crystal; symmetry; theory; remark; result
rhombohedral NiGaTe; R-3m; r²SCAN+rVV10; -; "unit cell volume (hexagonal axes) 345.1 Å³; number of atoms in the cell 18"
tetragonal Y3CdN; P4/mmm; PET-OMat-S (machine-learned potential); -; "unit cell volume 112.3 Å³; number of atoms in the cell 5"
monoclinic Ba7CuNb16O48; Pm; r²SCANh; -; "unit cell volume 974.9 Å³; number of formula units Z 1"
tetragonal Pb2CuZnO4; P4/mmm; r²SCAN; -; "unit cell volume 126.1 Å³; number of atoms in the cell 8"
BeV2O6; I4/mmm; r²SCAN; -; "unit cell volume 817.6 Å³; number of atoms in the cell 36"
rhombohedral PtIn; R-3m; LAK; -; "unit cell volume (hexagonal axes) 112.1 Å³; number of formula units Z 3"
triclinic WV4; P-1; HSE12s; -; unit cell volume (Z = 1) 67.82 Å³
trigonal Sn6SSe3Te2; P3m1; GGA-PBEsol; -; "unit cell volume 327.7 Å³; number of formula units Z 1"
tetragonal Zr2Ru; I4/mmm; vdW-DF3-opt1; -; unit cell volume (6 atoms) 111.5 Å³
cubic Pt2Au; Fd-3m; LDA; -; "unit cell volume 394.0 Å³; number of formula units Z 8"
cubic Dy6Ni16Ga7; Fm-3m; r²SCAN; -; "unit cell volume 1690 Å³; number of atoms in the cell 116"
Mn4S3Se; Cm; r²SCAN+rVV10; not the ground state; unit cell volume (16 atoms) 368.7 Å³